DFT results

Compound	Symmetry	Case	Theory	Remark	Result
ZnIn2TeSe3	P1, No. 1	zinc-site lithium (Li_Zn)	r2SCAN+rVV10 with HSE06 band edges	further charges may be stable	unpaired electron number in the q = 0 state 1; unpaired electron number in the q = -1 state 0.00
Cs2ZrF6	P-3m1	Cr on Zr's site	r2SCAN with HSE06 band edges	-	unpaired electron number in the q = +2 state 0.00; unpaired electron number in the q = +1 state 1; unpaired electron number in the q = 0 state 2; unpaired electron number in the q = -1 state 3; unpaired electron number in the q = -2 state 4
olivine-type Mg2SiS4	-	silicon-on-magnesium antisite (Si_Mg), Wyck. 4a, frac. coords. 0 0 0	r2SCAN with HSE06 band edges	-	unpaired electron number in the q = +2 state 0.00; unpaired electron number in the q = +1 state 1; unpaired electron number in the q = 0 state 0.00
SrHg2O2Cl2	P21/c	Sr vacancy	r2SCAN with HSE06 band edges	further charges may be stable	unpaired electron number in the q = +2 state 0.00; unpaired electron number in the q = 0 state 0.00; unpaired electron number in the q = -1 state 1; unpaired electron number in the q = -2 state 0.00
WMoSe4	Cmm2, No. 35	molybdenum vacancy (V_Mo)	r2SCAN+rVV10 with HSE06 band edges	further charges may be stable	unpaired electron number in the q = 0 state 0.00; unpaired electron number in the q = -1 state 1
HgBeSe2	Pna21, No. 33	beryllium vacancy (V_Be)	r2SCAN with HSE06 band edges	-	unpaired electron number in the q = +2 state 0.00; unpaired electron number in the q = 0 state 0.00; unpaired electron number in the q = -1 state 1; unpaired electron number in the q = -2 state 0.00
CaFe2O4-type SrSc2O4	-	scandium vacancy (V_Sc), Wyckoff 4c, x = 0.07, y = 0.25, z = 0.39	r2SCAN with HSE06 band edges	further charges may be stable	unpaired electron number in the q = +1 state 0.00; unpaired electron number in the q = -2 state 1; unpaired electron number in the q = -3 state 0.00
TeO2	C2/c, No. 15	tellurium-site tin (Sn_Te)	r2SCAN+rVV10 with HSE06 band edges	further charges may be stable	unpaired electron number in the q = 0 state 0.00; unpaired electron number in the q = -1 state 1; unpaired electron number in the q = -2 state 0.00
HgRh2Se4	Fd-3m	Hg on Se's site	r2SCAN with HSE06 band edges	further charges may be stable	unpaired electron number in the q = +2 state 0.00; unpaired electron number in the q = +1 state 1
NdBi2O4I	P4/mmm, No. 123	oxygen-site nitrogen (N_O)	r2SCAN with HSE06 band edges	-	unpaired electron number in the q = +2 state 1; unpaired electron number in the q = +1 state 0.00; unpaired electron number in the q = 0 state 1; unpaired electron number in the q = -1 state 0.00
Mg2C3	C2/m	C vacancy, site 2a at 0 0 0	r2SCAN with HSE06 band edges	further charges may be stable	unpaired electron number in the q = +2 state 0.00; unpaired electron number in the q = +1 state 1; unpaired electron number in the q = 0 state 0.00; unpaired electron number in the q = -1 state 1; unpaired electron number in the q = -2 state 0.00
CdSbS2Cl	Pnma	Te on Sb's site	r2SCAN with HSE06 band edges	-	unpaired electron number in the q = +1 state 0.00; unpaired electron number in the q = 0 state 1; unpaired electron number in the q = -1 state 0.00
MgZnSe2	Pmn21	Co on Mg's site	r2SCAN+rVV10 with HSE06 band edges	-	unpaired electron number in the q = +1 state 4; unpaired electron number in the q = 0 state 3; unpaired electron number in the q = -1 state 2
FeSi2	Cmce	B on Si's site, site 16g at 0.13 0.04 0.73	r2SCAN with HSE06 band edges	further charges may be stable	unpaired electron number in the q = 0 state 1; unpaired electron number in the q = -1 state 0.00
wurtzite-stannite Cu2ZnGeS4	Pmn21	Cu on Zn's site	r2SCAN with HSE06 band edges	-	unpaired electron number in the q = 0 state 1; unpaired electron number in the q = -1 state 0.00
SrS3	Aea2, No. 41	hydrogen interstitial (H_i)	r2SCAN+rVV10 with HSE06 band edges	-	unpaired electron number in the q = +1 state 0.00; unpaired electron number in the q = 0 state 1; unpaired electron number in the q = -1 state 0.00